Simulation summary

the RPA on the volume (on PBEsol's orbitals) gives LaN4SrTc [P2_1, No. 4] a volume by the RPA of 17.14 Å³ per atom.